r²SCAN run on CdPPd5 [P4/mmm, no. 123] finished: second-order elastic constant C11 = 223 GPa, second-order elastic constant C12 = 164 GPa, second-order elastic constant C13 = 117 GPa, second-order elastic constant C33 = 237 GPa, second-order elastic constant C44 = 47.6 GPa, second-order elastic constant C66 = 101 GPa
r²SCAN+rVV10 run on Bi3S4 [C2/m] finished: second-order elastic constant C44 = 6.0 GPa, second-order elastic constant C55 = 11.9 GPa, second-order elastic constant C66 = 5.4 GPa, second-order elastic constant C15 = -4.9 GPa, second-order elastic constant C25 = -1.5 GPa, second-order elastic constant C35 = 1.4 GPa
r²SCAN run on ScZnGa4 [Immm] finished: second-order elastic constant C11 = 141 GPa, second-order elastic constant C12 = 58.8 GPa, second-order elastic constant C13 = 66.9 GPa, second-order elastic constant C22 = 119 GPa, second-order elastic constant C23 = 52.0 GPa, second-order elastic constant C33 = 115 GPa
r²SCAN run on In4Mg4Sr5 [I4/m, no. 87] finished: second-order elastic constant C11 = 33.7 GPa, second-order elastic constant C12 = 27.3 GPa, second-order elastic constant C13 = 24.6 GPa, second-order elastic constant C33 = 51.3 GPa, second-order elastic constant C44 = 23.3 GPa, second-order elastic constant C66 = 20.4 GPa
r²SCAN run on MgZnSi2As4 [I-4] finished: second-order elastic constant C16 = -0.8 GPa
r²SCAN run on Cu3NbO8Ta [P1, no. 1] finished: second-order elastic constant C11 = 250 GPa, second-order elastic constant C12 = 122 GPa, second-order elastic constant C13 = 104 GPa, second-order elastic constant C22 = 259 GPa, second-order elastic constant C23 = 86.4 GPa, second-order elastic constant C33 = 149 GPa
r²SCAN run on In4Mg4Zn [I4/mmm, no. 139] finished: second-order elastic constant C11 = 57.8 GPa, second-order elastic constant C12 = 48.1 GPa, second-order elastic constant C13 = 34.5 GPa, second-order elastic constant C33 = 79.9 GPa, second-order elastic constant C44 = 10.7 GPa, second-order elastic constant C66 = 2.4 GPa
r²SCAN run on Al2Cu3Ti [P6_3/mmc, no. 194] finished: second-order elastic constant C11 = 248 GPa, second-order elastic constant C12 = 116 GPa, second-order elastic constant C13 = 74.6 GPa, second-order elastic constant C33 = 231 GPa, second-order elastic constant C44 = 60.6 GPa
r²SCAN+U run on brannerite-type MnO6V2 [C2/m, no. 12] finished: second-order elastic constant C46 = 0.9 GPa
r²SCAN run on In2MgSr2 [C2/m, no. 12] finished: second-order elastic constant C11 = 40.2 GPa, second-order elastic constant C12 = 29.6 GPa, second-order elastic constant C13 = 20.0 GPa, second-order elastic constant C22 = 46.7 GPa, second-order elastic constant C23 = 21.6 GPa, second-order elastic constant C33 = 56.3 GPa
r²SCAN run on Nb2Ta9 [C2/m, no. 12] finished: second-order elastic constant C11 = 284 GPa, second-order elastic constant C12 = 152 GPa, second-order elastic constant C13 = 155 GPa, second-order elastic constant C22 = 280 GPa, second-order elastic constant C23 = 161 GPa, second-order elastic constant C33 = 279 GPa
r²SCAN run on BaNiAl4 [Cmcm] finished: second-order elastic constant C44 = 52.1 GPa, second-order elastic constant C55 = 64.5 GPa, second-order elastic constant C66 = 50.4 GPa